Task: estimate the HSE06 hybrid DFT result for Cl on O's site next to interstitial O in α-Al2O3 [R-3c] (remark: shallow levels aren't counted).
Answer: q_min (most negative stable charge) -1 e

Q: What does HSE06 hybrid DFT give for a vacancy–O defect pair (v_Ge–Oᵢ) in zinc-blende Si₀.₅Ge₀.₅ (ordered alloy) (remark: v_Ge–O_i(-2) can rearrange into a lower defect; the host may rearrange around v_Ge–O_i(-2); v_Ge–O_i can rearrange into a lower defect; shallow levels aren't counted)?
A: The q_min (most negative stable charge) is -2 e.